Calculated properties

Task: estimate the r2SCAN meta-GGA result for CaC4O4 (space group I41/amd).
Answer: second-order elastic constant C11 124 GPa, second-order elastic constant C12 15.5 GPa, second-order elastic constant C13 39.1 GPa, second-order elastic constant C33 204 GPa, second-order elastic constant C44 7.3 GPa and second-order elastic constant C66 4.8 GPa

Q: What does r2SCAN+rVV10 give for Sr2HgO2At2 (space group C2/m)?
A: The average QTAIM atomic volume of Sr is 19.2 Å^3, the average QTAIM atomic volume of Hg is 23.6 Å^3, the average QTAIM atomic volume of O is 15.9 Å^3 and the average QTAIM atomic volume of At is 47.6 Å^3.

Task: estimate the r2SCAN meta-GGA result for double perovskite Sr2CdTeO6.
Answer: second-order elastic constant C11 196 GPa, second-order elastic constant C12 98.6 GPa, second-order elastic constant C13 99.9 GPa, second-order elastic constant C22 182 GPa, second-order elastic constant C23 92.4 GPa and second-order elastic constant C33 200 GPa

Q: What does r2SCAN meta-GGA give for double perovskite calcium magnesium tungstate (10-1) (top layer O, then O)?
A: The γ_surf is 1.33 J m-2.

Q: What does r2SCAN meta-GGA give for monoclinic Sr2Mg6Zn (space group C2/m, monoclinic)?
A: The Zn quadrupolar coupling magnitude is 7.32 MHz and the highest zero-field quadrupole resonance frequency of the Zn nuclei is 2.19 MHz.

Task: estimate the r2SCAN meta-GGA result for ZrTiMoRh (space group P4mm).
Answer: bulk modulus B 178 GPa

Task: estimate the r2SCAN meta-GGA result for hexagonal Tm5Ge3C (space group P6_3/mcm, hexagonal).
Answer: average net Bader charge per Tm atom 1.57 e, average net Bader charge per Ge atom -1.92 e and average net Bader charge per C atom -2.09 e

Task: estimate the HSE06 hybrid DFT result for KLaTi2O6 (space group Amm2) (on the lattice of KLaZr2O6).
Answer: calculated Eg (direct) 4.418 eV

Q: What does r2SCAN meta-GGA give for Nb8V (space group I4/mmm)?
A: The cell length a is 9.821 angstrom, the c-axis lattice parameter is 3.269 angstrom, the ρ_calc is 8.363 g cm⁻³ and the mean nearest-neighbour (NN) spacing is 2.795 angstrom.

Q: What does r2SCAN shifted to the HSE06 gap give for hexagonal SrCdOSe (space group P6_3mc, hexagonal)?
A: The calculated blueshift of the absorption onset from the bandgap is 0.03 eV, the photon energy at which the direct absorption coefficient reaches 10 μm⁻¹ is 3.59 eV, the direct absorption coefficient at 589 nm is 0.00 per μm and the maximum theoretical PV efficiency for a 0.5-micrometer-thick absorber (direct absorption only) is 12.4 %.

Task: estimate the r2SCAN meta-GGA result for LuAlB2O6 (space group R-3) (remark: without LO-TO splitting).
Answer: ω_max(Γ) 1262 cm⁻¹

Task: estimate the r2SCAN meta-GGA result for tetragonal RhPdGaAl (space group P4mm, tetragonal).
Answer: Vzz at the Rh nucleus 3.23 ×10²¹ V/m², Rh quadrupolar asymmetry parameter ηQ 0.00, Vzz at the Pd nucleus 2.00 ×10²¹ V/m², Pd quadrupolar asymmetry parameter ηQ 0.00, Pd quadrupolar coupling magnitude 31.9 MHz and highest zero-field quadrupole resonance frequency of the Pd nuclei 9.57 MHz

Task: estimate the r2SCAN+rVV10 with HSE06 band edges result for Fm-3m Cu(111) on C2/c SnNb2O6(001) (remark: this method failed a lab check: a barrier's change between two metals on one substrate).
Answer: ΦBn 0.568 eV and ΦBp 1.91 eV

Q: What does the study of a defect (r2SCAN, along one configuration coordinate) give for N on the S site (NS) in cubic ordered Mg0.75Cd0.25S (space group P-43m, cubic)?
A: The full width at half maximum of the defect emission at room temperature is 0.46 eV and the defect Huang-Rhys factor S is 17.2.

Task: estimate the r2SCAN meta-GGA result for tetragonal NdAu2Al2 (space group P4/nmm, tetragonal).
Answer: ρ_calc 9.75 g cm⁻³, ΔE vs. competing phases -58 meV atom⁻¹ and electronic density of states at the Fermi level N(EF) 0.46 per eV per atom

Q: What does r2SCAN meta-GGA give for orthorhombic Sr3In2Ge (space group Cmcm, orthorhombic)?
A: The bulk modulus B is 33 GPa.